Ba2AgTeO6 (I4/m), at 300 K by r²SCAN → frequency below which heat is carried (50%) 51 cm-1, frequency below which heat is carried (90%) 165 cm-1